Bi2ScAlO6 (space group P4/mmm, no. 123) by PBEsol+U => unit-cell volume (Z = 1) 117.2 Å³
zinc orthosilicate-II by GGA-PBEsol => cell volume V (Z = 4) 316.6 Å³